Calculated properties

[r2SCAN with HSE06 band edges] orthorhombic Mg2SiO4 (Cmc2_1, #36), point defect F_O, at (0, 0.45, 0.98), Wyckoff 4a: unpaired-electron count n_unp at a net charge of +1 = 0.00, unpaired-electron count n_unp at a net charge of 0 = 1, unpaired-electron count n_unp at a net charge of -1 = 0.00
[r2SCAN with HSE06 band edges] triclinic GaPSeS3 (P1, #1), point defect Se_Ga: unpaired-electron count n_unp at a net charge of +1 = 0.00, unpaired-electron count n_unp at a net charge of 0 = 1, unpaired-electron count n_unp at a net charge of -1 = 0.00
[r2SCAN with HSE06 band edges] rhombohedral RbYO2 (R-3m, #166), point defect N_O: unpaired-electron count n_unp at a net charge of +2 = 1, unpaired-electron count n_unp at a net charge of +1 = 2, unpaired-electron count n_unp at a net charge of 0 = 1, unpaired-electron count n_unp at a net charge of -1 = 0.00
[r2SCAN with HSE06 band edges] monoclinic ZnRhF5 (C2/c, #15), point defect Vac_Zn (remark: further charges may be stable): unpaired-electron count n_unp at a net charge of 0 = 2, unpaired-electron count n_unp at a net charge of -1 = 1, unpaired-electron count n_unp at a net charge of -2 = 0.00